Simulation summary

With r2SCAN+rVV10, we obtain for CsAgZn₁₂Al₂ [P321] a theoretical density of 6.09 g/cm3, an energy above the convex hull of competing phases of 42 meV atom⁻¹ and a N(EF) of 0.24 per eV per atom.

Calculations on the (101̄1) Sc₃Sn surface [P6₃/mmc] with DFT-r2SCAN yield an E_surf of 1.3 J m⁻².

Calculations on a neutral v_Au center in ψ-Au₃In₂ (under Au-rich growth conditions, lattice site 2d (1/3, 2/3, 0.19)) with DFT-r2SCAN yield a formation energy of the unrelaxed defect of 1.01 eV.

Calculations on a Pd(100) (Fm3̄m)/Bi₂TeO₅(100) (Aem2) stack with r2SCAN+rVV10 (remark: this method failed a lab check: work of separation) yield a work of separation of 1.24 J m⁻².